Sn<sub>2</sub>BiScCa<sub>2</sub>O<sub>9</sub> in #65 by DFT-r2SCAN => conventional cell volume 396.4 Å³, number of atoms in the cell 30
Nb<sub>2</sub>TiYGe<sub>2</sub> in #99 by DFT-PBEsol => conventional cell volume 111.9 Å³, number of atoms in the cell 6
GaAgTi<sub>4</sub>C<sub>2</sub> in #194 by DFT-r2SCAN => conventional cell volume 221.9 Å³, number of atoms in the cell 16, volume per atom 13.87 Å³
AgCo in #65 by DFT-PBE => conventional cell volume 59.00 Å³, number of formula units Z 2
HgZnSTe in #25 by DFT-PBEsol => conventional cell volume 105.7 Å³, number of atoms in the cell 4, volume per atom 26.43 Å³
Al5InAs5P in Cm by GFN1-xTB (tight binding) => conventional cell volume 532.6 Å³, number of atoms in the cell 24
Cd<sub>2</sub>Ir in #225 by N12 => conventional cell volume (12 atoms) 252.7 Å³
Rb3CrTe4 in I-43m by MACE-MPA-0 (machine-learned potential) => conventional cell volume 703.2 Å³, number of atoms in the cell 16, volume per atom 43.95 Å³
MoMg<sub>3</sub>N<sub>4</sub> in #31 by DFT-r2SCAN => conventional cell volume (16 atoms) 204.5 Å³, volume per atom 12.78 Å³
In3Al2GaN6 in P31m by PET-OMat-S (machine-learned potential) => conventional cell volume (Z = 1) 161.6 Å³
GaAg<sub>2</sub>BSe<sub>4</sub> in #82 by DFT-HSE06 => conventional cell volume 353.0 Å³, number of atoms in the cell 16
In<sub>5</sub>Rh<sub>4</sub>Fe in #123 by DFT-PBEsol => conventional cell volume (Z = 1) 161.0 Å³, volume per atom 16.10 Å³